DFT results

Zr2PdSi2 (zirconium palladium silicide) [#71] / PBEsol+DMFT / electronic heat capacity coefficient: 7.170 mJ/(mol K²)
LaRhNiGa2 intermetallic [#129] / PBEsol+DMFT / electronic heat capacity coefficient: 7.830 mJ/(mol K²)